Computed values

| Formula | Space group | Functional | Result |
|---|---|---|---|
| Cd2CuGaSTe3 | Cm, No. 8 | DFT (r2SCAN) | cell volume V 457.5 Å³; number of formula units Z 2 |
| Cu2P4Rb5Ta | P2_1/c, No. 14 | DFT (r2SCAN) | cell volume V (48 atoms) 1447 Å³ |